lithium terbium telluride Li3Tb5Te8 (No. 166) by r2SCAN+rVV10, harmonic, at constant volume → isochoric heat capacity at 298 K from r2SCAN harmonic lattice dynamics 387 J/(mol K)
ZnTi4Se8I (No. 160) by r2SCAN+rVV10, harmonic, at constant volume → isochoric heat capacity at 298 K from r2SCAN harmonic lattice dynamics 332 J/(mol K)
calcium iridium silicide CaIr2Si2 (No. 129) by r2SCAN, harmonic, at constant volume → isochoric heat capacity at 298 K from r2SCAN harmonic lattice dynamics 112.0 J/(mol K)
thorium oxyselenide (ThOSe) (No. 129) by r2SCAN+rVV10, harmonic, at constant volume → isochoric heat capacity at 298 K from r2SCAN harmonic lattice dynamics 66.9 J/(mol K); vs experimental value: heat capacity = 72.75 J/(mol K) (PbFCl type, 300 K)